KSr9Ti6V4N20 [P1]
functional: DFT-r2SCAN
bulk modulus: 127 GPa

Fe7InN2 [Fm-3m], compare: mixture
functional: DFT-PBEsol
volume in PBEsol: 10.52 Å³ per atom
formation energy in PBEsol: -0.073 eV per atom
largest moment on an atom in PBEsol: 3.00 μB

Mo4SSe3Te4 [Cm], +3.6% shear strain between [010] and [100]
functional: rev-vdW-DF2
hole mass (harmonic mean over directions): 1.845 m_e
energy relative to the unstrained cell: 1.702 meV/atom
shear stress: 0.645 GPa

Ag2SnSe2S [Cmc21]
functional: r2SCANh
energy of formation: -0.3 eV per atom